Simulation summary

BaZnF4(110) with an Ag(111) overlayer, fit 3 / r2SCAN+rVV10 (remark: this method failed a lab check: work of separation) / work of separation: 0.462 J/m²